Calculated properties

TcLa6O12 (space group R-3)
functional: r2SCAN shifted to the HSE06 gap
long-wavelength refractive index: 2.16
electronic part of the relative permittivity (εel): 4.66
n at 589 nm: 2.23
birefringence Δn at long wavelengths: 0.064
birefringence Δn at 589 nm: 0.059
photon energy at which the direct absorption coefficient reaches 1 μm⁻¹: 1.69 eV